## CsRbH2I4 (I422)
r2SCAN meta-GGA results
remark: without LO-TO splitting
highest Γ-point phonon frequency: 761 1/cm

## Ga2VMoO6 (C2/c)
r2SCAN+U results
m*_DOS (electrons): 12 m₀
conduction-band effective DOS at room temperature: 1.1e+21 cm^-3
CB1–CB2 separation within the CBM spin channel: 0.03 eV
hole effective mass: 18 m₀
m*_DOS,h: 10 m₀
300 K effective density of valence-band states NV: 8.4e+20 cm^-3

## orthorhombic Hg(OH)F (P2₁2₁2₁)
r2SCAN meta-GGA results
single-axis rms displacement u_rms (Hg, 298 K): 0.128 Å
single-axis rms displacement u_rms (O, 298 K): 0.136 Å
single-axis rms displacement u_rms (H, 298 K): 0.167 Å
single-axis rms displacement u_rms (F, 298 K): 0.151 Å

## AgV2Br6 (P-31m)
r2SCAN+U+rVV10 results
lightness (L*): 45
a*: -2
CIELAB b* (+ yellow, − blue): -4
CIELAB chroma C*: 4

## monoclinic Rb₃YTh₂Te₆ (C2/m)
r2SCAN+rVV10 results
rubidium 4p occupation number per atom: 6.0
mean energy of the filled rubidium 4p states measured from the Fermi level: -12.93 eV
yttrium 4d occupation number per atom: 2.0
thorium 6d occupation number per atom: 2.7
thorium 5f occupation number per atom: 0.5
mean energy of the filled thorium 5f states measured from the Fermi level: -2.79 eV

## hexagonal Na₂MgSn (P6₃/mmc)
r2SCAN meta-GGA results
mean Bader basin volume V_Bader of Na: 11.4 Å³
mean Bader basin volume V_Bader of Mg: 13.2 Å³
mean Bader basin volume V_Bader of Sn: 74.3 Å³

## monoclinic SbB₃N₄ (Cm), with the lattice vectors of AlB₃N₄
ωB97X results
theoretical Eg: 5.31 eV

## Y11Nb3O24 (P1)
r2SCAN meta-GGA results
maximum thickness-shear-mode (TSM) coupling coefficient k²: 6.4 %
maximum clamped-film piezoelectric constant e31,f: 1.19 C/m2
largest energy harvesting figure of merit e31,f²/ε: 6.7 GPa

## tetragonal RhPt₆Al (P4/mmm)
r2SCAN meta-GGA results
logarithmic volume derivative of the magnetic moment: 3.00
bulk modulus B: 251 GPa

## cubic LiZrNiGa (F-43m)
r2SCAN meta-GGA results
Pugh's ratio B/G: 1.52
vl: 5.89 km/s
transverse elastic wave velocity vt: 3.49 km/s
average elastic wave velocity vm: 3.87 km/s
θD: 477 K
theoretical minimum κL: 1.2 W m⁻¹ K⁻¹

## monoclinic Hf₂ZnSb (P2₁/m)
r2SCAN meta-GGA results
hafnium 5d occupation number per atom: 3.4
mean energy of the filled hafnium 5d states measured from the Fermi level: -2.08 eV
zinc 3d occupation number per atom: 9.9
mean energy of the filled zinc 3d states measured from the Fermi level: -7.72 eV
antimony 5s occupation number per atom: 1.5
mean energy of the filled antimony 5s states measured from the Fermi level: -10.78 eV

## monoclinic Pd₂Pt₂Al (C2/m)
vdW-DF-C09 results
remark: doubtful: it includes the strain energy of another functional's geometry
E_form: -0.52 eV/atom

## tetragonal La₂ReC (P4/mbm)
r2SCAN meta-GGA results
mean atomic volume: 27.0 Å3/atom

## shandite Co₃Sn₂S₂
RPBE results
a: 5.444 Å
cell parameter along the c axis: 13.290 Å
experiment: a = 5.361, c = 13.136 Å (rhombohedral, 123 K)

## monoclinic Y₄ZrTiZn₆ (C2/m)
DFT (PBEsol) results
remark: doubtful: two programs disagree under PBEsol
density of states N(E) averaged over approximately EF ± 0.4 eV: 0.898 states/eV per atom
maximum site-projected spin moment: 1.071 μB

## Y6BiSe5 (C2/m), (010) surface, 12.3 Å film
DFT (PBEsol) results
density of states N(E) averaged over approximately EF ± 0.2 eV: 0.463 states/eV per atom